Task: estimate the r2SCAN+rVV10 result for amorphous C42H39Si19 at 1.984 g/cm³ (remark: a learned potential made the glass).
Answer: minimum thermal conductivity κ_min at room temperature from the Cahill model 1.6 W m-1 K-1, Cahill–Pohl κ_min in the high-temperature limit 2.3 W m-1 K-1, longitudinal sound speed cL 8.09 km/s and transverse sound speed cT 4.79 km/s

Task: estimate the r2SCAN+rVV10 result for melt-quenched amorphous Hf26.5Ta5.8O67.6 (remark: a learned potential made the glass).
Answer: minimum thermal conductivity κ_min at room temperature from the Cahill model 0.88 W m-1 K-1, Cahill–Pohl κ_min in the high-temperature limit 0.97 W m-1 K-1, longitudinal sound speed cL 4.57 km/s and transverse sound speed cT 2.38 km/s

Task: estimate the r2SCAN+rVV10 result for melt-quenched amorphous tin-germanium-antimony-selenium (5 at.% Sn, 22 at.% Ge, 14 at.% Sb and 59 at.% Se) (remark: a learned potential made the glass; its conductivities tend to be high).
Answer: minimum thermal conductivity κ_min at room temperature from the Cahill model 0.28 W m-1 K-1, Cahill–Pohl κ_min in the high-temperature limit 0.28 W m-1 K-1, longitudinal sound speed cL 2.35 km/s and transverse sound speed cT 1.25 km/s

Task: estimate the r2SCAN+rVV10 result for melt-quenched amorphous Ge2PSe7 (remark: a learned potential made the glass; its conductivities tend to be high).
Answer: minimum thermal conductivity κ_min at room temperature from the Cahill model 0.26 W m-1 K-1, Cahill–Pohl κ_min in the high-temperature limit 0.26 W m-1 K-1, longitudinal sound speed cL 2.19 km/s and transverse sound speed cT 1.20 km/s

Task: estimate the r2SCAN+rVV10 result for melt-quenched amorphous germanium-tellurium-selenium (6 at.% Ge, 45 at.% Te and 49 at.% Se) (remark: a learned potential made the glass; its conductivities tend to be high).
Answer: minimum thermal conductivity κ_min at room temperature from the Cahill model 0.23 W m-1 K-1, Cahill–Pohl κ_min in the high-temperature limit 0.24 W m-1 K-1, longitudinal sound speed cL 2.12 km/s and transverse sound speed cT 1.13 km/s

Task: estimate the r2SCAN+rVV10 result for amorphous Ge29As22Te49 (remark: a learned potential made the glass; its conductivities tend to be high).
Answer: minimum thermal conductivity κ_min at room temperature from the Cahill model 0.28 W m-1 K-1, Cahill–Pohl κ_min in the high-temperature limit 0.29 W m-1 K-1, longitudinal sound speed cL 2.42 km/s and transverse sound speed cT 1.33 km/s

Task: estimate the r2SCAN+rVV10 result for melt-quenched amorphous Hf13.9Si12.8Al8O65.3 (remark: a learned potential made the glass).
Answer: minimum thermal conductivity κ_min at room temperature from the Cahill model 1.0 W m-1 K-1, Cahill–Pohl κ_min in the high-temperature limit 1.2 W m-1 K-1, longitudinal sound speed cL 5.31 km/s and transverse sound speed cT 2.93 km/s

Q: What does r2SCAN+rVV10 give for melt-quenched amorphous In21.4Sn9.9Zn8.3O60.3 (remark: a learned potential made the glass)?
A: The minimum thermal conductivity κ_min at room temperature from the Cahill model is 0.91 W m-1 K-1, the Cahill–Pohl κ_min in the high-temperature limit is 1.0 W m-1 K-1, the longitudinal sound speed cL is 4.95 km/s and the transverse sound speed cT is 2.50 km/s.

Task: estimate the r2SCAN+rVV10 result for melt-quenched amorphous germanium-arsenic-tellurium-selenium (46 at.% Ge, 17 at.% As, 24 at.% Te and 13 at.% Se) (remark: a learned potential made the glass; its conductivities tend to be high).
Answer: minimum thermal conductivity κ_min at room temperature from the Cahill model 0.36 W m-1 K-1, Cahill–Pohl κ_min in the high-temperature limit 0.37 W m-1 K-1, longitudinal sound speed cL 2.89 km/s and transverse sound speed cT 1.62 km/s

Task: estimate the r2SCAN+rVV10 result for melt-quenched amorphous Ta16.9Nb11.7O71.4 (remark: a learned potential made the glass).
Answer: minimum thermal conductivity κ_min at room temperature from the Cahill model 0.73 W m-1 K-1, Cahill–Pohl κ_min in the high-temperature limit 0.78 W m-1 K-1, longitudinal sound speed cL 3.92 km/s and transverse sound speed cT 2.22 km/s

Q: What does r2SCAN+rVV10 give for melt-quenched amorphous GeTe6 (remark: a learned potential made the glass; its conductivities tend to be high)?
A: The minimum thermal conductivity κ_min at room temperature from the Cahill model is 0.22 W m-1 K-1, the Cahill–Pohl κ_min in the high-temperature limit is 0.22 W m-1 K-1, the longitudinal sound speed cL is 2.10 km/s and the transverse sound speed cT is 1.13 km/s.

Q: What does r2SCAN+rVV10 give for melt-quenched amorphous gallium-tellurium (21 at.% Ga and 79 at.% Te) (remark: a learned potential made the glass; its conductivities tend to be high)?
A: The minimum thermal conductivity κ_min at room temperature from the Cahill model is 0.25 W m-1 K-1, the Cahill–Pohl κ_min in the high-temperature limit is 0.25 W m-1 K-1, the longitudinal sound speed cL is 2.27 km/s and the transverse sound speed cT is 1.25 km/s.